{"compound": "intermetallic Zr3Ni2RuGa3", "space_group": "P-62m", "method": "r²SCAN", "principal EFG component V_zz at the Zr site [×10²¹ V/m²]": 1.41, "asymmetry parameter η of the Zr EFG tensor": 0.46, "magnitude of the Zr quadrupole coupling constant [MHz]": 6.01, "frequency of the uppermost Zr NQR line [MHz]": 1.74, "principal EFG component V_zz at the Ni site [×10²¹ V/m²]": 5.95, "asymmetry parameter η of the Ni EFG tensor": 0.00}
{"compound": "titanium silver nitride (Ti3AgN)", "space_group": "Cmcm", "method": "r²SCAN", "principal EFG component V_zz at the Ag site [×10²¹ V/m²]": 7.36, "asymmetry parameter η of the Ag EFG tensor": 0.01, "principal EFG component V_zz at the N site [×10²¹ V/m²]": 0.49, "asymmetry parameter η of the N EFG tensor": 0.05, "magnitude of the N quadrupole coupling constant [MHz]": 0.245, "frequency of the uppermost N NQR line [MHz]": 0.187}
{"compound": "rubidium sodium gold phosphide (Rb3Na2AuP2)", "space_group": "P63/mmc", "method": "r²SCAN+rVV10", "principal EFG component V_zz at the Na site [×10²¹ V/m²]": 1.69, "asymmetry parameter η of the Na EFG tensor": 0.00, "magnitude of the Na quadrupole coupling constant [MHz]": 4.24, "frequency of the uppermost Na NQR line [MHz]": 2.12, "principal EFG component V_zz at the P site [×10²¹ V/m²]": 1.40, "asymmetry parameter η of the P EFG tensor": 0.00}
{"compound": "HgGa2Te3Se", "space_group": "P1", "method": "r²SCAN+rVV10", "principal EFG component V_zz at the Se site [×10²¹ V/m²]": -18.1, "asymmetry parameter η of the Se EFG tensor": 0.58}
{"compound": "C18H28N2O2", "space_group": "P-1", "method": "r²SCAN+rVV10", "principal EFG component V_zz at the O site [×10²¹ V/m²]": 14.5, "asymmetry parameter η of the O EFG tensor": 0.77, "magnitude of the O quadrupole coupling constant [MHz]": 8.98, "frequency of the uppermost O NQR line [MHz]": 2.47, "principal EFG component V_zz at the N site [×10²¹ V/m²]": -9.81, "asymmetry parameter η of the N EFG tensor": 0.06}
{"compound": "intermetallic SrPt2In", "space_group": "Pmma", "method": "r²SCAN", "principal EFG component V_zz at the Sr site [×10²¹ V/m²]": -3.36, "asymmetry parameter η of the Sr EFG tensor": 0.81, "magnitude of the Sr quadrupole coupling constant [MHz]": 24.8, "frequency of the uppermost Sr NQR line [MHz]": 3.90, "principal EFG component V_zz at the In site [×10²¹ V/m²]": 15.3, "asymmetry parameter η of the In EFG tensor": 0.00}
{"compound": "Ti4GaSbN2", "space_group": "P-6m2", "method": "r²SCAN", "principal EFG component V_zz at the Ga site [×10²¹ V/m²]": -15.7, "asymmetry parameter η of the Ga EFG tensor": 0.00, "magnitude of the Ga quadrupole coupling constant [MHz]": 64.9, "frequency of the uppermost Ga NQR line [MHz]": 32.4, "principal EFG component V_zz at the Sb site [×10²¹ V/m²]": -21.0, "asymmetry parameter η of the Sb EFG tensor": 0.00}
{"compound": "cerium hafnium oxide (CeHf7O16)", "space_group": "P-1", "method": "r²SCAN", "principal EFG component V_zz at the Ce site [×10²¹ V/m²]": 11.6, "asymmetry parameter η of the Ce EFG tensor": 0.52}
{"compound": "Rb2CdZn2S4", "space_group": "C2/m", "method": "r²SCAN+rVV10", "principal EFG component V_zz at the Zn site [×10²¹ V/m²]": -3.44, "asymmetry parameter η of the Zn EFG tensor": 0.87, "magnitude of the Zn quadrupole coupling constant [MHz]": 10.1, "frequency of the uppermost Zn NQR line [MHz]": 2.74}
{"compound": "intermetallic Au3Bi", "space_group": "P63/mmc", "method": "r²SCAN", "principal EFG component V_zz at the Bi site [×10²¹ V/m²]": -20.3, "asymmetry parameter η of the Bi EFG tensor": 0.00, "magnitude of the Bi quadrupole coupling constant [MHz]": 207, "frequency of the uppermost Bi NQR line [MHz]": 34.5}
{"compound": "ScMn2BC", "space_group": "Cmcm", "method": "r²SCAN", "principal EFG component V_zz at the C site [×10²¹ V/m²]": -1.83, "asymmetry parameter η of the C EFG tensor": 0.58}
{"compound": "intermetallic La4Ni2Zn3", "space_group": "C2/m", "method": "r²SCAN", "principal EFG component V_zz at the Ni site [×10²¹ V/m²]": 5.43, "asymmetry parameter η of the Ni EFG tensor": 0.54, "magnitude of the Ni quadrupole coupling constant [MHz]": 21.3, "frequency of the uppermost Ni NQR line [MHz]": 11.1}
{"compound": "gallium niobium sulfide (GaNb2S4)", "space_group": "Imm2", "method": "r²SCAN", "principal EFG component V_zz at the Ga site [×10²¹ V/m²]": 1.66, "asymmetry parameter η of the Ga EFG tensor": 0.96, "magnitude of the Ga quadrupole coupling constant [MHz]": 6.85, "frequency of the uppermost Ga NQR line [MHz]": 3.91, "principal EFG component V_zz at the Nb site [×10²¹ V/m²]": -4.32, "asymmetry parameter η of the Nb EFG tensor": 0.03}
{"compound": "K3(AsF6)Cl2", "space_group": "C2/m", "method": "r²SCAN", "principal EFG component V_zz at the As site [×10²¹ V/m²]": 1.07, "asymmetry parameter η of the As EFG tensor": 0.22, "magnitude of the As quadrupole coupling constant [MHz]": 8.07, "frequency of the uppermost As NQR line [MHz]": 4.07, "principal EFG component V_zz at the Cl site [×10²¹ V/m²]": 2.38, "asymmetry parameter η of the Cl EFG tensor": 0.19}
{"compound": "intermetallic Ti4RuZn3", "space_group": "P4/mmm", "method": "r²SCAN", "principal EFG component V_zz at the Ru site [×10²¹ V/m²]": -0.95, "asymmetry parameter η of the Ru EFG tensor": 0.00, "magnitude of the Ru quadrupole coupling constant [MHz]": 10.6, "frequency of the uppermost Ru NQR line [MHz]": 3.17}
{"compound": "Ni5HfO4(BO3)2", "space_group": "Pnma", "method": "r²SCAN+U", "principal EFG component V_zz at the Hf site [×10²¹ V/m²]": 28.4, "asymmetry parameter η of the Hf EFG tensor": 0.59, "magnitude of the Hf quadrupole coupling constant [MHz]": 2317, "frequency of the uppermost Hf NQR line [MHz]": 478}
{"compound": "intermetallic Ba2Ir3InSn4", "space_group": "P-4m2", "method": "r²SCAN", "principal EFG component V_zz at the Ba site [×10²¹ V/m²]": 4.86, "asymmetry parameter η of the Ba EFG tensor": 0.80, "magnitude of the Ba quadrupole coupling constant [MHz]": 27.7, "frequency of the uppermost Ba NQR line [MHz]": 15.3, "principal EFG component V_zz at the In site [×10²¹ V/m²]": -6.89, "asymmetry parameter η of the In EFG tensor": 0.00}
{"compound": "intermetallic NiRuRh", "space_group": "Imm2", "method": "r²SCAN", "principal EFG component V_zz at the Ni site [×10²¹ V/m²]": -1.90, "asymmetry parameter η of the Ni EFG tensor": 0.73, "magnitude of the Ni quadrupole coupling constant [MHz]": 7.46, "frequency of the uppermost Ni NQR line [MHz]": 4.05, "principal EFG component V_zz at the Ru site [×10²¹ V/m²]": -1.84, "asymmetry parameter η of the Ru EFG tensor": 0.98}
{"compound": "LiTlTc2O8", "space_group": "C2/m", "method": "r²SCAN", "principal EFG component V_zz at the Li site [×10²¹ V/m²]": -0.048, "asymmetry parameter η of the Li EFG tensor": 0.31, "magnitude of the Li quadrupole coupling constant [MHz]": 0.047, "frequency of the uppermost Li NQR line [MHz]": 0.024, "principal EFG component V_zz at the Tl site [×10²¹ V/m²]": -10.8, "asymmetry parameter η of the Tl EFG tensor": 0.11}
{"compound": "NaH2AsO4·H2O", "space_group": "P21/m", "method": "r²SCAN+rVV10", "principal EFG component V_zz at the Na site [×10²¹ V/m²]": 0.69, "asymmetry parameter η of the Na EFG tensor": 0.86, "magnitude of the Na quadrupole coupling constant [MHz]": 1.73, "frequency of the uppermost Na NQR line [MHz]": 0.968, "principal EFG component V_zz at the As site [×10²¹ V/m²]": -9.55, "asymmetry parameter η of the As EFG tensor": 0.40}
{"compound": "Rb4NpSe5", "space_group": "I4", "method": "r²SCAN+rVV10", "principal EFG component V_zz at the Rb site [×10²¹ V/m²]": 3.46, "asymmetry parameter η of the Rb EFG tensor": 0.49, "magnitude of the Rb quadrupole coupling constant [MHz]": 11.2, "frequency of the uppermost Rb NQR line [MHz]": 5.81}
{"compound": "Na2MnSiO4(CO3)", "space_group": "P21/m", "method": "r²SCAN+U", "principal EFG component V_zz at the Na site [×10²¹ V/m²]": 1.18, "asymmetry parameter η of the Na EFG tensor": 0.75, "magnitude of the Na quadrupole coupling constant [MHz]": 2.98, "frequency of the uppermost Na NQR line [MHz]": 1.62, "principal EFG component V_zz at the Mn site [×10²¹ V/m²]": -2.13, "asymmetry parameter η of the Mn EFG tensor": 0.32}
{"compound": "intermetallic YCoAl2", "space_group": "Cmcm", "method": "r²SCAN", "principal EFG component V_zz at the Al site [×10²¹ V/m²]": 2.42, "asymmetry parameter η of the Al EFG tensor": 0.15, "magnitude of the Al quadrupole coupling constant [MHz]": 8.57, "frequency of the uppermost Al NQR line [MHz]": 2.56}
{"compound": "Pb2TeO6", "space_group": "P-31c", "method": "r²SCAN", "principal EFG component V_zz at the Te site [×10²¹ V/m²]": 2.92, "asymmetry parameter η of the Te EFG tensor": 0.00, "principal EFG component V_zz at the O site [×10²¹ V/m²]": -10.7, "asymmetry parameter η of the O EFG tensor": 0.89, "magnitude of the O quadrupole coupling constant [MHz]": 6.65, "frequency of the uppermost O NQR line [MHz]": 1.79}